Simulation summary

V5Cr4Fe (P4/mmm) was studied in DFT (r2SCAN), where its volume magnetization μ0M equals 0.23 T and its spin polarization of the density of states at the Fermi level equals -63 %.
Within rVV10, a nanosheet of hafnium tantalum titanium selenide HfTa2TiSe8 (Cm) (2 layers) is found to have a cleavage energy of 0.48 J/m².